In3Ga2PAs4 [#160]; PBE+D3(BJ); volume of the unit cell (hexagonal axes): 778.8 Å³; number of formula units Z: 3
HgZnTe2 [P3m1]; PET-OMat-S (machine-learned potential); volume of the unit cell (4 atoms): 132.5 Å³
BeCdSe2 [Pmc21]; DFT-r2SCAN; cell volume V: 179.2 Å³; number of formula units Z: 2
Na5Au3Hf4O12 [Cmcm]; DFT-r2SCAN; unit cell volume: 1293 Å³; number of formula units Z: 4
CaRuCuSi2 [#119]; OFR2; cell volume V (10 atoms): 161.5 Å³
Sc5Se8 [C2/m]; r2SCAN+rVV10; volume of the conventional unit cell (Z = 2): 636.0 Å³
SbNbS4 [P-6m2]; rVV10; unit-cell volume (6 atoms): 130.9 Å³
PtSnSe3 [#62]; rev-vdW-DF2; conventional cell volume: 466.8 Å³; number of formula units Z: 4
LaBiFe2O6 [#155]; SevenNet-0 (machine-learned potential); volume of the unit cell (hexagonal axes): 373.4 Å³; number of atoms in the cell: 30
Zr2NbCo6Sn3 [#71]; DFT-r2SCAN; cell volume V: 362.5 Å³; number of atoms in the cell: 24
Mg2CdHgTe4 [P3m1]; WC; unit cell volume (8 atoms): 277.1 Å³
In2Al3N4Sb [#8]; MACE-MPA-0 (machine-learned potential) (remark: doubtful: it relaxed to a cell whose proportions differ from the given one's by over 8%); unit cell volume: 311.1 Å³; number of atoms in the cell: 20